cubic boron arsenide (space group F-43m, cubic), pressurized to 3 GPa | DFT (PBEsol) | total (electronic + ionic) dielectric constant: 9.9
Ge<sub>2</sub>C (space group I-4m2, tetragonal) | hybrid DFT (HSE06) (remark: doubtful) | theoretical band gap: 0.39 eV
Hg3S2F2 (space group I213) | DFT (r2SCAN) | frequency of the strongest Raman-active phonon: 312 cm^-1 | percent area of the most intense Raman band: 39 | Raman scattering efficiency of the most intense mode: 1900 ×10⁻⁹ per cm per sr | spectrally integrated Raman efficiency (all bands): 4900 ×10⁻⁹ per cm per sr | directionally averaged high-frequency permittivity: 5.25
(11-20) Y<sub>2</sub>TeS surface (space group R3m, rhombohedral), 4.0 Å thick film | MS-PBEl (remark: doubtful: it includes the strain energy of another functional's geometry) | surface energy per unit area: 0.75 J m-2
hexagonal MoS<sub>2</sub>(0001)/orthorhombic CoAsS(120) | r2SCAN+rVV10 | work of separation: 0.32 J m-2 | closest atomic contact across the interface: 2.63 angstrom | interface dipole potential: 0.06 eV
ScCuCaTe<sub>2</sub>Se (space group Cmcm, orthorhombic), hole-type charge carriers | HSE06 with spin–orbit coupling | S (300 K, doping 1e+18 cm⁻³): 368 μV K⁻¹ | S (300 K, doping 1e+19 cm⁻³): 191 μV K⁻¹ | S (300 K, doping 1e+20 cm⁻³): 90 μV K⁻¹ | S (300 K, doping 1e+21 cm⁻³): 26 μV K⁻¹
AgLaOTe (space group P4/nmm, tetragonal), Te on the O site | DD-RSH-CAM (remark: further charges may be stable) | (1+/0) thermodynamic transition level above the valence band edge: 0.35 eV | (1+/0) thermodynamic transition level below the conduction band edge: 2.35 eV | (0/2-) thermodynamic transition level above the valence band edge: 2.24 eV | (0/2-) thermodynamic transition level below the conduction band edge: 0.45 eV
ZnHf<sub>2</sub>N (space group P6<sub>3</sub>/mmc, hexagonal) | hybrid DFT (HSE06) | softest optical mode frequency at q = 0 (negative if unstable): 47.83 cm^-1
AlZn<sub>3</sub>Sr<sub>2</sub> (space group P-6m2, hexagonal) | DFT (r2SCAN) | Zn–Al nearest-neighbor distance: 2.62 angstrom | NN Zn–Zn separation: 2.62 angstrom | Sr–Zn nearest-neighbor distance: 3.38 angstrom
NiHf8Te6 (space group Pmmn) | DFT (r2SCAN) | shear modulus G: 40.0 GPa | Young's modulus (Y): 99.7 GPa | Poisson ratio: 0.25 | ρ<sub>calc</sub>: 10 g/cc | bulk modulus B: 65.2 GPa | universal anisotropy index A^U: 0.21
Bi<sub>2</sub>Zr<sub>8</sub>S (space group C2/m, monoclinic) | DFT (r2SCAN) | absolute value of the nuclear quadrupole coupling constant of sulfur: 3.12 MHz | position of the highest-frequency peak in the sulfur NQR spectrum: 1.56 MHz
orthorhombic PtGe(101)/hexagonal Ta<sub>4</sub>AlC<sub>3</sub>(0001) | r2SCAN+rVV10 | work of separation: 4.07 J m-2 | closest atomic contact across the interface: 2.56 angstrom | work function of the film minus that of the substrate: 0.05 eV